Calculated properties

crystal  symmetry  method  result
TaWZn$_4$  F-43m, No. 216  r²SCAN  hull distance 14 meV atom⁻¹; atomisation energy per atom 3.70 eV per atom; total DOS at the Fermi energy 0.33 per eV per atom; bare electronic specific heat coefficient γ 4.62 mJ/(mol K²); mass per unit volume 12.36 g/cc; energy of formation including the spin-orbit interaction -0.064 eV per atom
La$_3$Ag$_4$P$_4$O$_2$  I4/mmm, No. 139  r²SCAN  hull distance 48 meV atom⁻¹; atomisation energy per atom 4.70 eV per atom; total DOS at the Fermi energy 0.20 per eV per atom; bare electronic specific heat coefficient γ 6.1 mJ/(mol K²); mass per unit volume 6.69 g/cc
AuTaS$_2$  P6$_3$/mmc, No. 194  r²SCAN  hull distance 0.0 meV atom⁻¹; atomisation energy per atom 5.22 eV per atom; total DOS at the Fermi energy 0.09 per eV per atom; bare electronic specific heat coefficient γ 0.84 mJ/(mol K²); mass per unit volume 9.89 g/cc; energy of formation including the spin-orbit interaction -0.888 eV per atom
Ti3TaN  C2/m  r²SCAN  hull distance 82 meV atom⁻¹; atomisation energy per atom 6.15 eV per atom; total DOS at the Fermi energy 0.62 per eV per atom; bare electronic specific heat coefficient γ 7.35 mJ/(mol K²); mass per unit volume 7.66 g/cc; energy of formation including the spin-orbit interaction -0.798 eV per atom
SrPd$_3$In$_3$  P6$_3$/m, No. 176  r²SCAN  hull distance 115 meV atom⁻¹; atomisation energy per atom 3.60 eV per atom; total DOS at the Fermi energy 0.26 per eV per atom; bare electronic specific heat coefficient γ 4.34 mJ/(mol K²); mass per unit volume 7.74 g/cc
Mg$_2$In$_5$  C2/c, No. 15  r²SCAN  hull distance 47 meV atom⁻¹; atomisation energy per atom 2.25 eV per atom; total DOS at the Fermi energy 0.45 per eV per atom; bare electronic specific heat coefficient γ 7.42 mJ/(mol K²); mass per unit volume 6.04 g/cc
Ca$_2$Zn$_3$Sn$_6$  Cmcm, No. 63  r²SCAN  hull distance 35 meV atom⁻¹; atomisation energy per atom 2.85 eV per atom; total DOS at the Fermi energy 0.23 per eV per atom; bare electronic specific heat coefficient γ 5.9 mJ/(mol K²); mass per unit volume 6.07 g/cc; energy of formation including the spin-orbit interaction -0.294 eV per atom
Ta$_3$Mo$_7$  C2/m, No. 12  r²SCAN  hull distance 21 meV atom⁻¹; atomisation energy per atom 6.47 eV per atom; total DOS at the Fermi energy 0.46 per eV per atom; bare electronic specific heat coefficient γ 10.9 mJ/(mol K²); mass per unit volume 12.42 g/cc; energy of formation including the spin-orbit interaction -0.148 eV per atom
Mg3Ni2Al  Fd-3m  r²SCAN  hull distance 0.0 meV atom⁻¹; atomisation energy per atom 3.32 eV per atom; total DOS at the Fermi energy 0.43 per eV per atom; bare electronic specific heat coefficient γ 6.12 mJ/(mol K²); mass per unit volume 3.87 g/cc
WRh2Pd4  C2/m  r²SCAN  hull distance 62 meV atom⁻¹; atomisation energy per atom 5.13 eV per atom; total DOS at the Fermi energy 0.69 per eV per atom; bare electronic specific heat coefficient γ 11.41 mJ/(mol K²); mass per unit volume 13.28 g/cc; energy of formation including the spin-orbit interaction -0.086 eV per atom
LaPdSi$_3$  I4mm, No. 107  r²SCAN  hull distance 5 meV atom⁻¹; atomisation energy per atom 5.13 eV per atom; total DOS at the Fermi energy 0.25 per eV per atom; bare electronic specific heat coefficient γ 3.00 mJ/(mol K²); mass per unit volume 5.95 g/cc
VPd$_6$Au$_2$  P-62m, No. 189  r²SCAN  hull distance 13 meV atom⁻¹; atomisation energy per atom 4.19 eV per atom; total DOS at the Fermi energy 0.47 per eV per atom; bare electronic specific heat coefficient γ 9.90 mJ/(mol K²); mass per unit volume 12.93 g/cc; energy of formation including the spin-orbit interaction -0.185 eV per atom
La$_4$AuGaN  Cmcm, No. 63  r²SCAN  hull distance 67 meV atom⁻¹; atomisation energy per atom 4.70 eV per atom; total DOS at the Fermi energy 0.91 per eV per atom; bare electronic specific heat coefficient γ 15.05 mJ/(mol K²); mass per unit volume 7.12 g/cc; energy of formation including the spin-orbit interaction -0.882 eV per atom
CuGa$_2$Al$_6$  Immm, No. 71  r²SCAN  hull distance 43 meV atom⁻¹; atomisation energy per atom 3.49 eV per atom; total DOS at the Fermi energy 0.26 per eV per atom; bare electronic specific heat coefficient γ 5.49 mJ/(mol K²); mass per unit volume 3.82 g/cc
V$_2$CrSi$_6$  C222, No. 21  r²SCAN  hull distance 16 meV atom⁻¹; atomisation energy per atom 4.92 eV per atom; total DOS at the Fermi energy 0.22 per eV per atom; bare electronic specific heat coefficient γ 4.68 mJ/(mol K²); mass per unit volume 4.85 g/cc
Ti$_6$Co$_5$Zn  Immm, No. 71  r²SCAN  hull distance 32 meV atom⁻¹; atomisation energy per atom 4.79 eV per atom; total DOS at the Fermi energy 0.59 per eV per atom; bare electronic specific heat coefficient γ 16.7 mJ/(mol K²); mass per unit volume 6.54 g/cc